First-principles data

Crystal & Symmetry & Case & Theory & Remark & Magnetic moment [μB per atom] \\
\hline
trigonal LaAmI6 & P-3 & periodic 2/2 multilayer & v2-sregTM & - & 0.75 \\
Ag2UF6 & P-62m & - & PBEsol+SOC & - & 0.18 \\
LaMn6As4 & P-6m2 & - & r2SCAN & - & 0.07 \\
Ti4MoRe5 & P4/mmm & - & r2SCAN & - & 0.00 \\
tetragonal V3NbFe2 & P4/mmm & - & r2SCAN & doubtful & 0.06 \\
monoclinic Na4MgSi2Se6 & C2 & - & r2SCAN & - & 0.00 \\
Rb2AlPu3O12 & R-3m & - & r2SCAN & - & 0.28 \\
rhombohedral Sn4As3 & R3m & - & r2SCAN+rVV10 & - & 0.00 \\
tetragonal ScW & P4/nmm & - & r2SCAN & the magnetic order is undecided & 0.42 \\
hexagonal Cu3Sn2 & P-6m2 & - & r2SCAN & - & 0.00 \\
cubic AmPdH3 & Pm-3m & - & r2SCAN & - & 1.39 \\
trigonal TiTa2CN2 & P3m1 & - & PBEsol & - & 0.09 \\
MnPtF6 & R-3 & - & LDA+U & - & 0.00 \\
tetragonal Mn2Co4SiGe & P4/nmm & periodic 2/2 multilayer & LDA & - & 1.25 \\
Mg4Zn2Ni3O9 & Fm-3m & - & HSE06 & the magnetic order is undecided & 0.04 \\
PuIn2 & P6/mmm & - & WC & not the ground state & 1.91 \\
trigonal LiHgPb2 & P-3m1 & - & r2SCAN & - & 0.00 \\
monoclinic NpI2Br2 & P2/m & - & r2SCAN+rVV10 & - & 0.00 \\
triclinic BaCoP2O7 & P-1 & - & r2SCAN+U & - & 0.00 \\
tetragonal La2FeGaC & P4/mmm & - & HSE06 & - & 0.49 \\
orthorhombic Ca2MgCo2 & Immm & at the lattice parameters of Ca2MgRh2 & LDA & - & 0.24 \\
orthorhombic sodium bismuth disulfide (NaBiS2) & Ccc2 & - & r2SCAN & - & 0.00 \\
tetragonal Fr2KNiF6 & I4/mmm & - & r2SCAN+U & - & 0.10 \\
Co2Pt & Immm & - & r2SCAN & - & 1.45 \\
MnAl & P4/mmm & - & BEEF-vdW & - & 0.95 \\
VSnS2Se2 & P-3m1 & - & r2SCAN & - & 0.17 \\
tetragonal VNi3Al2 & P4/mmm & - & r2SCAN & - & 0.00 \\
Rh4O3 & P42/nmc & - & r2SCAN & - & 0.00 \\
trigonal YRhNpO6 & P-31c & - & r2SCAN & - & 0.11 \\
tetragonal TaMnNiRh & I-4m2 & at the lattice parameters of TaMnIrRh & TM & - & 0.00 \\
orthorhombic vanadium oxysulfate & - & - & r2SCAN+U & - & 0.00 \\
YbCo2 & Fd-3m & - & r2SCAN & - & 1.00 \\